Computed values

* Ba2TlSbO6 (space group R-3): PET-OMAD-S (machine-learned potential) (remark: without LO-TO splitting) highest zone-center phonon 664 cm⁻¹
* As1 Ga4 N2 P1 (space group R3m): r2SCAN (remark: without LO-TO splitting) highest zone-center phonon 627 cm⁻¹
* Co1 Mn2 O4 Si1 (space group Cm): r2SCAN+U (remark: without LO-TO splitting) highest zone-center phonon 894 cm⁻¹
* KSbF6 (space group R-3): PBEsol (remark: doubtful; without LO-TO splitting) highest zone-center phonon 615 cm⁻¹
* Au2 Ni1 Sn1 (space group P4/nmm): BEEF-vdW (remark: without LO-TO splitting) highest zone-center phonon 179 cm⁻¹
* Fe1 Mn2 N1 Pd1 (space group P4/mmm): MACE-MPA-0 (machine-learned potential) (remark: without LO-TO splitting) highest zone-center phonon 637 cm⁻¹
* H4PbNCl3 (space group R3): r2SCAN (remark: without LO-TO splitting) highest zone-center phonon 3420 cm⁻¹
* Sc2HfN2 (space group Immm): r2SCAN (remark: without LO-TO splitting) highest zone-center phonon 544 cm⁻¹
* N1 Zn1 (space group F-43m): HSE06 (remark: without LO-TO splitting) highest zone-center phonon 380 cm⁻¹
* As1 Be1 Li1 (space group P63mc): PET-MAD-S 1.6 (machine-learned potential) (remark: without LO-TO splitting) highest zone-center phonon 517 cm⁻¹
* Ba1 Cu1 La1 S1 Se2 (space group Cmcm): r2SCAN+rVV10 (remark: without LO-TO splitting) highest zone-center phonon 306 cm⁻¹
* Ba3 Cu2 K2 S10 Sb2 (space group C2/m): r2SCAN+rVV10 (remark: without LO-TO splitting) highest zone-center phonon 414 cm⁻¹
* Mo1 Sn1 W1 (space group I4/mmm), pressure: 3 GPa: PBEsol (remark: without LO-TO splitting) highest zone-center phonon 260 cm⁻¹
* LuMn2Sb2 (space group P-3m1): PBEsol (remark: without LO-TO splitting) highest zone-center phonon 225 cm⁻¹
* Cl1 Ho1 O1 (space group P4/nmm): r2SCAN (remark: without LO-TO splitting) highest zone-center phonon 544 cm⁻¹
* ordered VGe0.5Si1.5 (space group Amm2): PBEsol (remark: without LO-TO splitting) highest zone-center phonon 382 cm⁻¹
* Hf1 Pt2 Se8 Sn1 (space group P2/m), uniaxial strain ε = +1.2% along [100]: r2SCAN+D3(BJ) (remark: without LO-TO splitting) highest zone-center phonon 239 cm⁻¹
* B1 Hf1 Rh3 (space group Pm-3m): AM05 (remark: without LO-TO splitting) highest zone-center phonon 608 cm⁻¹
* Hf1 N4 Ti2 Zr1 (space group Cmmm): PBEsol (remark: without LO-TO splitting) highest zone-center phonon 648 cm⁻¹
* F6 Hf1 In2 (space group C2/m): r2SCAN+rVV10 (remark: has imaginary modes; without LO-TO splitting) highest zone-center phonon 594 cm⁻¹
* In1 La3 O6 (space group Cmc21): r2SCAN (remark: without LO-TO splitting) highest zone-center phonon 583 cm⁻¹
* Al1 Sr3 (space group P4/mmm): PET-OMat-S (machine-learned potential) (remark: without LO-TO splitting) highest zone-center phonon 165 cm⁻¹
* Br3 Hg1 Li1 (space group C2/m), (001) in-plane biaxial strain of -0.5%: CHGNet 0.3.0+D3(BJ) (machine-learned potential) (remark: without LO-TO splitting) highest zone-center phonon 240 cm⁻¹
* Hf2 In1 Li1 (space group P4/mmm): PET-OMat-S (machine-learned potential) (remark: without LO-TO splitting) highest zone-center phonon 424 cm⁻¹
* B4 Ir5 (space group P63/mmc): r2SCAN (remark: without LO-TO splitting) highest zone-center phonon 555 cm⁻¹
* Ag1 In1 O7 P2 (space group P21/c): r2SCAN (remark: without LO-TO splitting) highest zone-center phonon 1239 cm⁻¹
* ordered GaP0.8Sb0.2 (space group Cm), same cell size and shape as Ga5As4Sb: PBEsol (remark: without LO-TO splitting) highest zone-center phonon 328 cm⁻¹
* calciborite (CaB2O4) (space group Pccn): r2SCAN (remark: without LO-TO splitting) highest zone-center phonon 1454 cm⁻¹
* Cu3 Ge5 K2 O14 (space group P-1): r2SCAN (remark: without LO-TO splitting) highest zone-center phonon 893 cm⁻¹
* C1 Ga6 Hf10 (space group P-31m): PBEsol (remark: without LO-TO splitting) highest zone-center phonon 537 cm⁻¹
* Al5 N2 P2 Sb1 (space group R3m), uniaxial strain ε = +0.75% along [11-20]: PET-OMat-S (machine-learned potential) (remark: without LO-TO splitting) highest zone-center phonon 695 cm⁻¹
* Au1 Be2 Ga1 Se4 (space group I-42m): r2SCAN (remark: without LO-TO splitting) highest zone-center phonon 479 cm⁻¹